Calculated properties

## La₃FeSn₃ in C2/m
DFT-r2SCAN results
net spin moment: 0.00 μ_B/atom

## Th₂Np₂N₇ in Fd-3m
DFT-r2SCAN results
net spin moment: 0.09 μ_B/atom

## Ba₃Mn₂FeO₉ in P3m1, (0001) in-plane biaxial strain of -1.5%
BEEF-vdW results
net spin moment: 0.27 μ_B/atom

## MgZrAs₂Se₆ in Pmc2₁
r²SCAN+rVV10 results
net spin moment: 0.00 μ_B/atom

## Cr₂MnCo in Pmmm
DFT-r2SCAN results
net spin moment: 1.02 μ_B/atom

## Cd₃Se₂S in Cc
DFT-HSE06 results
net spin moment: 0.00 μ_B/atom

## Tl₃Y₂NpS₆ in C2/m
r²SCAN+rVV10 results
net spin moment: 0.00 μ_B/atom

## double perovskite Ca₂AlTaO₆
DFT-r2SCAN results
net spin moment: 0.00 μ_B/atom

## Cs₂H in Pbcn
r²SCAN+rVV10 results
remark: the magnetic order is undecided
net spin moment: 0.28 μ_B/atom

## Rb₂NaPdF₆ in I4/mmm
DFT-r2SCAN results
net spin moment: 0.00 μ_B/atom

## ScZr₂Rh₂ in Cmcm
DFT-r2SCAN results
net spin moment: 0.06 μ_B/atom

## Sr₂FeO₃F in P4/nmm
r²SCAN+U results
net spin moment: 0.00 μ_B/atom